DFT results

Formula & Symmetry & Functional & Result \\
\hline
Ni7Ge4 & Imm2 & DFT-r2SCAN & conventional cell volume 264.7 Å³; number of formula units Z 2 \\
BaTi2As2 & #139 & DFT-r2SCAN & volume of the unit cell (10 atoms) 236.3 Å³; volume per atom 23.63 Å³ \\
CaF2 & Pnma & DFT-r2SCAN & unit cell volume 148.0 Å³; number of atoms in the cell 12; volume per atom 12.34 Å³ \\
Li2RhO2F & P-3m1 & SOGGA11 & unit cell volume 52.44 Å³; number of atoms in the cell 6; volume per atom 8.739 Å³ \\
In2Ti2O7 & #12 & DFT-HSE06 & conventional cell volume 299.9 Å³; number of formula units Z 2 \\
CdPb2Br6 & R-3m & r2SCAN+rVV10 & unit cell volume (hexagonal axes) 884.0 Å³; number of atoms in the cell 27; volume per atom 32.74 Å³ \\
NaScTe2 & P-3m1 & DFT-r2SCAN & unit-cell volume 116.4 Å³; number of formula units Z 1; volume per atom 29.10 Å³ \\
SrPbHf2O6 & #44 & r2SCAN+rVV10 & unit-cell volume 273.6 Å³; number of formula units Z 2 \\
BeGe20Si10N40 & Pm & DFT-r2SCAN & conventional cell volume 815.1 Å³; number of formula units Z 1; volume per atom 11.48 Å³ \\
RbKMg2BiSb & #44 & WC & cell volume V 805.8 Å³; number of atoms in the cell 24; volume per atom 33.57 Å³ \\
SrGa4 & #139 & DFT-PBE & unit cell volume 220.3 Å³; number of atoms in the cell 10; volume per atom 22.03 Å³ \\
SrCaTi2O6 & #63 & rigid-ion Morse (force field) & volume of the conventional unit cell 467.6 Å³; number of formula units Z 4; volume per atom 11.69 Å³ \\